Computed values

| Compound | Space group | Case | Method | Remark | Result |
|---|---|---|---|---|---|
| wurtz-stannite Li₂CdSiS₄ | - | - | r2SCAN shifted to the HSE06 gap | - | n∞ 2.11; high-frequency dielectric constant ε∞ 4.45; refractive index at 589 nm 2.18; long-wavelength Δn 0.040; birefringence Δn at 589 nm 0.053; Abbe number (νd) 22 |
| I4mm Pb2ZrTiO6(100) [perovskite (110)] on F-43m GaP(100) | - | - | r2SCAN+rVV10 with HSE06 band edges | - | valence band offset Ev(Pb₂ZrTiO₆) − Ev(GaP) -1.42 eV |
| K₂MnCl₄Br₂ | I4/mmm, tetragonal | - | EV93 | - | effective mass of electrons 0.86 m₀ |
| BaPdF₄ | I4/mcm, tetragonal | - | r2SCAN meta-GGA | - | high-frequency dielectric constant ε∞ 2.62; lattice contribution to the static dielectric constant 3.63; n 1.62; optical anisotropy Δn 0.038; R (below Eg) 0.056; electronic polarizability 8.70 Å³ per formula unit |
| BaSb | P6̄m2, hexagonal | at 300 K | r2SCAN+rVV10 | - | phonon frequency below which 50% of the heat is carried 40 1/cm; phonon frequency below which 90% of the heat is carried 84 1/cm |
| CsLiLaRuO₆ | F4̄3m, cubic | - | BLYP | - | calculated band gap Eg 0.0 eV |
| MnRh₂O₆ | P4₂/mnm, tetragonal | - | HSE06 hybrid DFT | - | calculated band gap Eg 0.0 eV |
| Ga₂AlVO₆ | C2/c, monoclinic | - | r2SCAN meta-GGA | - | mean-field ordering temperature 311 K; paramagnetic Curie temperature θp -320 K; magnon bandwidth 83 meV; spin-wave velocity along the fastest direction 32 km s⁻¹; slowest magnon speed 6.9 km s⁻¹ |
| HfSiS(001) grown on SrTa₄O₁₁(112̄2) | - | - | r2SCAN+rVV10 | this method failed a lab check: work of separation | work of separation 0.555 J m-2 |
| GaPOS₃ | P1, triclinic | +2.4% uniaxial strain along [001], other dimensions held | DFT (PBEsol) | - | lowest Γ-point phonon frequency excluding acoustic modes (imaginary reported as negative) 83.81 1/cm; mean clamped-ion dielectric constant 4.899; direction-averaged n(0) 2.213 |
| BaPtIn3 | I4mm | - | HSE06 hybrid DFT | - | lowest Γ-point phonon frequency excluding acoustic modes (imaginary reported as negative) 50.79 1/cm |
| Sm₂Mo₂C₃ | C2/m, monoclinic | - | r2SCAN meta-GGA | - | density of electronic states at εF 0.44 per eV per atom |
| BaSrAl4 | Imm2 | - | r2SCAN meta-GGA | metallic, and in good metals electrons carry most of the heat | electronic contribution to the thermal conductivity (WF law, PBEsol, 300 K) 25 W/m-K; bulk-to-shear modulus ratio 1.21; longitudinal wave velocity 5.03 km s⁻¹; S-wave velocity VS 3.16 km s⁻¹; mean acoustic wave velocity 3.48 km s⁻¹; Debye characteristic temperature 348 K; minimal lattice thermal conductivity (k_min) 0.71 W/m-K |
| Nb₃VRu₄ | P4/mmm, tetragonal | - | r2SCAN meta-GGA | - | main component Vzz of the EFG tensor at V 0.86 ×10²¹ V/m²; ηQ(V) 0.00; magnitude of the V quadrupole coupling constant 1.08 MHz; frequency of the uppermost V NQR line 0.231 MHz |
| MgAuZn₂Se₄ | I4̄2m, tetragonal | +1.2% biaxial strain in the (001) plane | PET-OMAD-S (machine-learned potential) | - | lowest Γ-point phonon frequency excluding acoustic modes (imaginary reported as negative) 38.04 1/cm |
| BaVAsO6 | P312 | - | r2SCAN shifted to the HSE06 gap | - | n⊥c (λ = 589 nm) 2.22; refractive index along the c axis at 589 nm 2.08 |